Computed values

1. F6KMn2Na in Cm, #8: r2SCAN+U energy above hull 19 meV/atom, density 3.44 g/cm³
2. Pu2Br2F3 in C2/m: r2SCAN+U energy above hull 37 meV/atom, density 8.31 g/cm³
3. Ba4NTe in C2/c, #15: r2SCAN+rVV10 energy above hull 55 meV/atom, cohesive energy 3.68 eV/atom, density 4.18 g/cm³, formation energy with spin-orbit coupling -0.978 eV/atom
4. Hf2Na2Se6Sn in C2/m, #12: r2SCAN+rVV10 energy above hull 19 meV/atom, cohesive energy 4.53 eV/atom, density 5.90 g/cm³, formation energy with spin-orbit coupling -1.319 eV/atom
5. BaCa2VF8 in P2/m: r2SCAN+U energy above hull 100 meV/atom, density 3.99 g/cm³
6. Ga2S2Se in Cc, #9: r2SCAN energy above hull 13 meV/atom, cohesive energy 3.59 eV/atom, density 4.08 g/cm³
7. Pb3FeF9·H2O in P-1, #2: r2SCAN+U energy above hull 0.0 meV/atom, density 6.72 g/cm³, formation energy with spin-orbit coupling -2.256 eV/atom
8. FrSbTl in C2/m, #12: r2SCAN+rVV10 energy above hull 25 meV/atom, density 7.01 g/cm³, formation energy with spin-orbit coupling -0.352 eV/atom